DFT results

When monoclinic Ga2 I8 Pt1 (space group C2/m, monoclinic) is calculated with rev-vdW-DF2, the magnetic moment is 0.00 μB per formula unit.

We ran r2SCAN meta-GGA on Ni2Al (space group P2/m) and found that its magnetic moment is 0.00 μB/formula unit.